Simulation summary

* CaCu2Si2 (space group I4/mmm): LAK conventional cell volume (10 atoms) 164.6 Å³, volume per atom 16.46 Å³
* TiGePTe2 (space group R3m): r2SCAN+D3(BJ)-ATM conventional cell volume (hexagonal axes) 354.7 Å³, number of formula units Z 3
* InMg2Sm3 (space group P-3m1): r2SCAN conventional cell volume (12 atoms) 338.6 Å³
* GeMg2O6Si (space group R3): MACE-MPA-0 (machine-learned potential) conventional cell volume (hexagonal axes) 283.7 Å³, number of formula units Z 3
* Ca2Y3Co5C5 (space group P42/mmc): r2SCAN conventional cell volume 469.5 Å³, number of atoms in the cell 30, volume per atom 15.65 Å³
* 2H-tungsten disulphide (space group P63/mmc): vdW-DF3-opt1 conventional cell volume (Z = 2) 106.8 Å³
* Hg2Sb2Zn (space group P3m1): PBEsol conventional cell volume (5 atoms) 125.5 Å³
* CoFe2Pd (space group Pmmm): MACE-MPA-0 (machine-learned potential) conventional cell volume 154.2 Å³, number of atoms in the cell 12
* ilmenite AgSbO3 (space group R-3): r2SCAN conventional cell volume (hexagonal axes) 414.3 Å³, number of formula units Z 6, volume per atom 13.81 Å³
* C13H8CuF3N2Se (space group C2/m): r2SCAN+rVV10 conventional cell volume (112 atoms) 1248 Å³, volume per atom 11.14 Å³
* NdSeTe (space group P4/nmm): r2SCAN+rVV10 conventional cell volume 165.5 Å³, number of formula units Z 2
* Ba2O6SnZr (space group I4/m): r2SCAN+rVV10 conventional cell volume (20 atoms) 286.6 Å³
* zincblende gallium(III) phosphide (space group F-43m): LDA conventional cell volume 156.5 Å³, number of atoms in the cell 8, volume per atom 19.56 Å³
* AsSeTe (space group C2/m): rev-vdW-DF2 conventional cell volume 336.5 Å³, number of formula units Z 4, volume per atom 28.04 Å³
* antifluorite Mg2Ge (space group Fm-3m): r2SCAN conventional cell volume 258.1 Å³, number of formula units Z 4
* MoO2Rb (space group R-3m): r2SCAN+U conventional cell volume (hexagonal axes, Z = 3) 177.6 Å³